DFT results

According to r2SCAN + spin-orbit coupling, p-type transport in MgSeO4 (space group Pnma, no. 62) has a Seebeck coefficient at 600 K (doping 1e+18 per cm³) of 763 μV/K, a Seebeck coefficient at 600 K (doping 1e+19 per cm³) of 565 μV/K, a Seebeck coefficient at 600 K (doping 1e+20 per cm³) of 368 μV/K and a Seebeck coefficient at 600 K (doping 1e+21 per cm³) of 176 μV/K.